Simulation summary

Crystal; Space group; System; Theory; Remark; Result
Re6Se7I4; R3c; Re vacancy, site 18b at 0.16 0.02 0.57; r²SCAN+rVV10 with HSE06 band edges; further charges may be stable; "ZPL (e⁻ capture at q = 0) 1.37 eV; Franck–Condon relaxation energy on electron trapping by the 0 charge state 0.14 eV; mean phonon energy ħω for electron capture at q = 0 14 meV; classical NMP barrier (e⁻ capture, initial charge state 0) 2.70 eV; emission maximum assuming radiative electron capture by a center of charge 0 1.23 eV; luminescence band width at 300 K for capture of an electron by the defect with charge 0 0.20 eV"
rhombohedral CdMgSe2; R3m, no. 160; Se_Cd; r²SCAN+rVV10 with HSE06 band edges; further charges may be stable; "ZPL (h⁺ capture at q = -2) 1.68 eV; lattice reorganization energy λ (h⁺ capture, initial q = -2) 0.44 eV; average phonon energy for hole capture in charge state -2 23 meV; lower limit on the Huang–Rhys factor for hole capture by a center of charge -2 18.6; classical activation energy for non-radiative capture of a hole by the defect with charge -2 0.88 eV; PL peak position for radiative hole capture by the -2 charge state 1.24 eV"
triclinic Bi4O11Ta2; P-1, no. 2; Va_Ta, site multiplicity 2, Wyckoff letter i, coordinates 0.41, 0.2, 0.69; r²SCAN with HSE06 band edges; -; "ZPL (e⁻ capture at q = -1) 2.55 eV; Franck–Condon relaxation energy on electron trapping by the -1 charge state 1.46 eV; mean phonon energy ħω for electron capture at q = -1 98 meV; classical NMP barrier (e⁻ capture, initial charge state -1) 0.20 eV; emission maximum assuming radiative electron capture by a center of charge -1 1.09 eV; luminescence band width at 300 K for capture of an electron by the defect with charge -1 0.91 eV"
monoclinic Se2Si; P2_1/c, no. 14; Mn_Si, Wyck. 4e, frac. coords [0.34, 0.15, 0.72]; r²SCAN+rVV10 with HSE06 band edges; -; "ZPL (e⁻ capture at q = 0) 1.78 eV; Franck–Condon relaxation energy on electron trapping by the 0 charge state 0.33 eV; mean phonon energy ħω for electron capture at q = 0 33 meV; emission maximum assuming radiative electron capture by a center of charge 0 1.45 eV"
thortveitite (O7Sc2Si2); C2/m, no. 12; Sc_i; r²SCAN with HSE06 band edges; further charges may be stable; "ZPL (h⁺ capture at q = +2) 3.51 eV; lattice reorganization energy λ (h⁺ capture, initial q = +2) 1.21 eV; average phonon energy for hole capture in charge state +2 66 meV; lower limit on the Huang–Rhys factor for hole capture by a center of charge +2 18.3; classical activation energy for non-radiative capture of a hole by the defect with charge +2 1.09 eV; PL peak position for radiative hole capture by the +2 charge state 2.30 eV"
triclinic C12H12CdCl2N2O2; P-1, no. 2; Va_C, site multiplicity 2, Wyckoff letter i, coordinates 0.41, 0.83, 0.52; r²SCAN+rVV10 with HSE06 band edges; -; "ZPL (e⁻ capture at q = +1) 3.37 eV; Franck–Condon relaxation energy on electron trapping by the +1 charge state 0.37 eV; mean phonon energy ħω for electron capture at q = +1 104 meV; classical NMP barrier (e⁻ capture, initial charge state +1) 6.12 eV; emission maximum assuming radiative electron capture by a center of charge +1 3.00 eV; luminescence band width at 300 K for capture of an electron by the defect with charge +1 0.47 eV"
mazorite (Ba3O8P2); -; Cl_O, 6c position, (x, y, z) = (0, 0, 0.33); r²SCAN with HSE06 band edges; further charges may be stable; "ZPL (h⁺ capture at q = -1) 4.57 eV; lattice reorganization energy λ (h⁺ capture, initial q = -1) 1.86 eV; average phonon energy for hole capture in charge state -1 72 meV; lower limit on the Huang–Rhys factor for hole capture by a center of charge -1 26.0; classical activation energy for non-radiative capture of a hole by the defect with charge -1 0.98 eV; PL peak position for radiative hole capture by the -1 charge state 2.71 eV"
Al2SiTe; I-42d; Te vacancy; r²SCAN+rVV10 with HSE06 band edges; -; "ZPL (e⁻ capture at q = +1) 0.98 eV; Franck–Condon relaxation energy on electron trapping by the +1 charge state 0.44 eV; mean phonon energy ħω for electron capture at q = +1 13 meV; lower bound on the HR factor for electron capture at charge +1 33.6; classical NMP barrier (e⁻ capture, initial charge state +1) 0.17 eV; emission maximum assuming radiative electron capture by a center of charge +1 0.54 eV"
monoclinic Mo2O9SbY; C2/c, no. 15; Cr_Mo, frac. coords [0.25, 0.19, 0.7], Wyckoff symbol 8f; r²SCAN with HSE06 band edges; further charges may be stable; "ZPL (h⁺ capture at q = -1) 3.04 eV; lattice reorganization energy λ (h⁺ capture, initial q = -1) 1.04 eV; average phonon energy for hole capture in charge state -1 81 meV; lower limit on the Huang–Rhys factor for hole capture by a center of charge -1 12.9; classical activation energy for non-radiative capture of a hole by the defect with charge -1 0.96 eV; PL peak position for radiative hole capture by the -1 charge state 2.00 eV"
orthorhombic Al4CaS7; Pmn2_1, no. 31; S_Al, crystallographic site 4b, atomic coordinates (0.12, 0.65, 0.22); r²SCAN with HSE06 band edges; further charges may be stable; "ZPL (e⁻ capture at q = 0) 2.82 eV; Franck–Condon relaxation energy on electron trapping by the 0 charge state 0.70 eV; mean phonon energy ħω for electron capture at q = 0 37 meV; lower bound on the HR factor for electron capture at charge 0 19.0; classical NMP barrier (e⁻ capture, initial charge state 0) 1.59 eV; emission maximum assuming radiative electron capture by a center of charge 0 2.11 eV"
X1-La2O5Si; -; Zr_La, Wyck. 4e, frac. coords [0.01, 0.12, 0.23]; r²SCAN with HSE06 band edges; -; "ZPL (h⁺ capture at q = 0) 5.26 eV; lattice reorganization energy λ (h⁺ capture, initial q = 0) 0.85 eV; average phonon energy for hole capture in charge state 0 51 meV; lower limit on the Huang–Rhys factor for hole capture by a center of charge 0 16.6; classical activation energy for non-radiative capture of a hole by the defect with charge 0 5.70 eV; PL peak position for radiative hole capture by the 0 charge state 4.41 eV"
wurtzite BeSe; P6_3mc, no. 186; Va_Se; r²SCAN with HSE06 band edges; further charges may be stable; "ZPL (e⁻ capture at q = +1) 2.41 eV; Franck–Condon relaxation energy on electron trapping by the +1 charge state 0.82 eV; mean phonon energy ħω for electron capture at q = +1 31 meV; lower bound on the HR factor for electron capture at charge +1 26.1; classical NMP barrier (e⁻ capture, initial charge state +1) 0.77 eV; emission maximum assuming radiative electron capture by a center of charge +1 1.59 eV"
fergusonite LaNbO4; C2/c; Ce on La's site; r²SCAN with HSE06 band edges; -; "ZPL (h⁺ capture at q = 0) 2.80 eV; lattice reorganization energy λ (h⁺ capture, initial q = 0) 0.70 eV; average phonon energy for hole capture in charge state 0 72 meV; lower limit on the Huang–Rhys factor for hole capture by a center of charge 0 9.7; classical activation energy for non-radiative capture of a hole by the defect with charge 0 1.56 eV; PL peak position for radiative hole capture by the 0 charge state 2.09 eV"
Al2O4Zn spinel; Fd-3m, no. 227; Va_Al; DFT-HSE06; -; "ZPL (e⁻ capture at q = -2) 3.79 eV; Franck–Condon relaxation energy on electron trapping by the -2 charge state 1.21 eV; mean phonon energy ħω for electron capture at q = -2 70 meV; lower bound on the HR factor for electron capture at charge -2 17.2; classical NMP barrier (e⁻ capture, initial charge state -2) 1.38 eV; emission maximum assuming radiative electron capture by a center of charge -2 2.58 eV"
tetragonal AlIn2Sb3; I-4m2, no. 119; Va_Al; r²SCAN+rVV10 with HSE06 band edges; further charges may be stable; "ZPL (e⁻ capture at q = +1) 0.51 eV; Franck–Condon relaxation energy on electron trapping by the +1 charge state 0.23 eV; mean phonon energy ħω for electron capture at q = +1 12 meV; lower bound on the HR factor for electron capture at charge +1 18.9; classical NMP barrier (e⁻ capture, initial charge state +1) 0.08 eV; emission maximum assuming radiative electron capture by a center of charge +1 0.28 eV"
monoclinic AcBi3S6; P2_1/m, no. 11; Mn_Bi, Wyck. 2e, frac. coords [0.34, 0.25, 0.9]; r²SCAN+rVV10 with HSE06 band edges; further charges may be stable; "ZPL (e⁻ capture at q = 0) 1.23 eV; Franck–Condon relaxation energy on electron trapping by the 0 charge state 0.50 eV; mean phonon energy ħω for electron capture at q = 0 28 meV; lower bound on the HR factor for electron capture at charge 0 17.7; classical NMP barrier (e⁻ capture, initial charge state 0) 0.27 eV; emission maximum assuming radiative electron capture by a center of charge 0 0.74 eV"
triclinic B4O11Sc2Sr2; P-1, no. 2; Va_Sr; r²SCAN with HSE06 band edges; further charges may be stable; "ZPL (e⁻ capture at q = -1) 4.52 eV; Franck–Condon relaxation energy on electron trapping by the -1 charge state 1.49 eV; mean phonon energy ħω for electron capture at q = -1 87 meV; lower bound on the HR factor for electron capture at charge -1 17.0; classical NMP barrier (e⁻ capture, initial charge state -1) 1.54 eV; emission maximum assuming radiative electron capture by a center of charge -1 3.03 eV"
wurtzite CdTe; -; Cd_i; r²SCAN+rVV10 with HSE06 band edges; further charges may be stable; "ZPL (e⁻ capture at q = +2) 0.85 eV; Franck–Condon relaxation energy on electron trapping by the +2 charge state 0.20 eV; mean phonon energy ħω for electron capture at q = +2 14 meV; lower bound on the HR factor for electron capture at charge +2 13.9; classical NMP barrier (e⁻ capture, initial charge state +2) 0.52 eV; emission maximum assuming radiative electron capture by a center of charge +2 0.65 eV"
zinc blende GeSi; F-43m, no. 216; Pd_Ge; r²SCAN with HSE06 band edges; further charges may be stable; "ZPL (h⁺ capture at q = -1) 0.77 eV; lattice reorganization energy λ (h⁺ capture, initial q = -1) 0.14 eV; average phonon energy for hole capture in charge state -1 33 meV; lower limit on the Huang–Rhys factor for hole capture by a center of charge -1 4.3; PL peak position for radiative hole capture by the -1 charge state 0.63 eV"
rhombohedral CdMgSeTe; R3m, no. 160; F_Se; r²SCAN+rVV10 with HSE06 band edges; -; "ZPL (e⁻ capture at q = 0) 0.99 eV; Franck–Condon relaxation energy on electron trapping by the 0 charge state 0.86 eV; mean phonon energy ħω for electron capture at q = 0 17 meV; lower bound on the HR factor for electron capture at charge 0 50.4; classical NMP barrier (e⁻ capture, initial charge state 0) 0.01 eV"
tetragonal AgBaFSe; P4/nmm, no. 129; H_i; r²SCAN with HSE06 band edges; -; "ZPL (h⁺ capture at q = -1) 1.31 eV; lattice reorganization energy λ (h⁺ capture, initial q = -1) 0.52 eV; average phonon energy for hole capture in charge state -1 73 meV; PL peak position for radiative hole capture by the -1 charge state 0.79 eV; PL FWHM (300 K, hole capture, initial charge -1) 0.49 eV"
tetragonal As4BeGe2Zn; I-4, no. 82; Va_As; r²SCAN with HSE06 band edges; further charges may be stable; "ZPL (e⁻ capture at q = 0) 0.80 eV; Franck–Condon relaxation energy on electron trapping by the 0 charge state 0.20 eV; mean phonon energy ħω for electron capture at q = 0 26 meV; lower bound on the HR factor for electron capture at charge 0 7.6; classical NMP barrier (e⁻ capture, initial charge state 0) 0.46 eV; emission maximum assuming radiative electron capture by a center of charge 0 0.60 eV"
monoclinic Al4O7Sr; C2/c, no. 15; Li_Sr; r²SCAN with HSE06 band edges; further charges may be stable; "ZPL (e⁻ capture at q = 0) 3.87 eV; Franck–Condon relaxation energy on electron trapping by the 0 charge state 1.46 eV; mean phonon energy ħω for electron capture at q = 0 72 meV; lower bound on the HR factor for electron capture at charge 0 20.3; classical NMP barrier (e⁻ capture, initial charge state 0) 1.00 eV; emission maximum assuming radiative electron capture by a center of charge 0 2.42 eV"
monoclinic PRuSe; P2_1/c, no. 14; Br_Se; r²SCAN with HSE06 band edges; -; "ZPL (h⁺ capture at q = 0) 0.49 eV; lattice reorganization energy λ (h⁺ capture, initial q = 0) 0.18 eV; average phonon energy for hole capture in charge state 0 31 meV; lower limit on the Huang–Rhys factor for hole capture by a center of charge 0 6.0; classical activation energy for non-radiative capture of a hole by the defect with charge 0 0.13 eV; PL peak position for radiative hole capture by the 0 charge state 0.31 eV"